Calculated properties

* hexagonal perovskite RbMgH3 (space group P63/mmc): r2SCAN density ρ 2.62 g/cm3, ΔE vs. competing phases -13 meV/atom, cohesive energy of the solid 2.23 eV per atom
* Sr2AuNbO6 (space group P21/c): r2SCAN density ρ 6.86 g/cm3, cohesive energy of the solid 5.38 eV per atom, density of states at the Fermi energy 0.172 per eV per atom
* Ho2Sb3Te (space group P4mm): r2SCAN+rVV10 density ρ 8.34 g/cm3, ΔE vs. competing phases 98 meV/atom, density of states at the Fermi energy 0.41 per eV per atom
* Co6H (space group P-31m): r2SCAN density ρ 8.94 g/cm3, cohesive energy of the solid 4.34 eV per atom, density of states at the Fermi energy 0.64 per eV per atom
* MgMnVTe3 (space group P-6m2): r2SCAN+rVV10 density ρ 5.85 g/cm3, ΔE vs. competing phases 14 meV/atom, cohesive energy of the solid 3.68 eV per atom
* CsY4Se5 (space group P-6m2): r2SCAN+rVV10 density ρ 5.50 g/cm3, ΔE vs. competing phases 8 meV/atom, cohesive energy of the solid 5.20 eV per atom, density of states at the Fermi energy 0.24 per eV per atom
* CuNiO(SO4) (space group C2/c): r2SCAN+U density ρ 4.47 g/cm3
* Cr2MnCoP2 (space group Pmc21): r2SCAN density ρ 6.67 g/cm3, cohesive energy of the solid 4.15 eV per atom
* Rb4Cu2Cd5S8 (space group P-42m): r2SCAN density ρ 4.41 g/cm3, ΔE vs. competing phases 70 meV/atom, cohesive energy of the solid 2.97 eV per atom
* Hg2AlCl4 (space group P-1): r2SCAN+D4 density ρ 4.87 g/cm3, ΔE vs. competing phases 1 meV/atom
* RbK(IO3)2 (space group P21/c): r2SCAN density ρ 3.99 g/cm3, ΔE vs. competing phases 47 meV/atom, cohesive energy of the solid 3.07 eV per atom
* Li2YCo3O8 (space group R-3m): r2SCAN density ρ 4.58 g/cm3, ΔE vs. competing phases 84 meV/atom, cohesive energy of the solid 5.03 eV per atom, density of states at the Fermi energy 0.22 per eV per atom
* K3FeO4 (space group I-42m): PBE density ρ 2.53 g/cm3, ΔE vs. competing phases 17 meV/atom, cohesive energy of the solid 3.92 eV per atom
* Tl2Hg3S4 (space group C2/c): PBEsol density ρ 8.36 g/cm3
* Cs4HgTe2 (space group P3m1): r2SCAN+rVV10 density ρ 4.29 g/cm3, ΔE vs. competing phases 115 meV/atom, cohesive energy of the solid 2.23 eV per atom
* KScTi2O6 (space group Pc): r2SCAN+U density ρ 4.03 g/cm3
* RbZnSb2 (space group I4/mmm): r2SCAN density ρ 5.04 g/cm3, ΔE vs. competing phases 55 meV/atom, cohesive energy of the solid 2.16 eV per atom, density of states at the Fermi energy 0.29 per eV per atom
* CuMnF4 (space group C2/m): r2SCAN+U density ρ 4.38 g/cm3, ΔE vs. competing phases -8 meV/atom
* Lu3NiCu2Al3 (space group P-62m): r2SCAN density ρ 8.28 g/cm3, ΔE vs. competing phases -5 meV/atom, cohesive energy of the solid 4.57 eV per atom, density of states at the Fermi energy 0.62 per eV per atom
* Zr2PbC (space group P63/mmc): r2SCAN density ρ 8.93 g/cm3, cohesive energy of the solid 6.25 eV per atom, density of states at the Fermi energy 0.41 per eV per atom [measured: density = 9.2 g/cm³ (M2AX (211 MAX phase), theoretical density from lattice parameters)]
* Sr2CuO3 (space group Immm): rev-vdW-DF2 density ρ 5.47 g/cm3, ΔE vs. competing phases -31 meV/atom, density of states at the Fermi energy 0.12 per eV per atom
* NiAs-type FeSb: r2SCAN density ρ 7.99 g/cm3, cohesive energy of the solid 3.52 eV per atom, density of states at the Fermi energy 0.511 per eV per atom [measured: density = 8.05 g/cm³ (hexagonal, X-ray diffraction)]
* La2PoI2 (space group R-3m): r2SCAN+rVV10 density ρ 6.20 g/cm3, cohesive energy of the solid 4.32 eV per atom, density of states at the Fermi energy 0.56 per eV per atom
* BaSnGe3O9 (space group P-6c2): r2SCAN+rVV10 density ρ 4.84 g/cm3, ΔE vs. competing phases 24 meV/atom, cohesive energy of the solid 5.24 eV per atom
* YRu2P2 (space group I4/mmm): r2SCAN density ρ 7.52 g/cm3, ΔE vs. competing phases -24 meV/atom, cohesive energy of the solid 5.83 eV per atom, density of states at the Fermi energy 0.38 per eV per atom
* KLi2Te2 (space group I4/mmm): PBE density ρ 3.59 g/cm3, ΔE vs. competing phases 85 meV/atom, cohesive energy of the solid 2.68 eV per atom, density of states at the Fermi energy 0.56 per eV per atom
* CoBeB (space group Pnma): r2SCAN density ρ 5.88 g/cm3, cohesive energy of the solid 5.15 eV per atom, density of states at the Fermi energy 0.30 per eV per atom
* AgAuF4 (space group P4/mcc): r2SCAN density ρ 6.98 g/cm3, cohesive energy of the solid 2.87 eV per atom
* cryolite-type Na3VF6: r2SCAN+U density ρ 3.15 g/cm3, ΔE vs. competing phases -19 meV/atom [measured: density = 3.09 g/cm³ (cryolite, powder)]
* U2WC3 (space group P-3m1): r2SCAN density ρ 14.73 g/cm3, cohesive energy of the solid 7.18 eV per atom, density of states at the Fermi energy 0.70 per eV per atom
* HgZnTe2 (space group P-4m2): r2SCAN+rVV10 density ρ 6.92 g/cm3, ΔE vs. competing phases 11 meV/atom, cohesive energy of the solid 2.19 eV per atom
* Ba2ScReO6 (space group Fm-3m): r2SCAN density ρ 7.34 g/cm3, cohesive energy of the solid 6.19 eV per atom, density of states at the Fermi energy 0.378 per eV per atom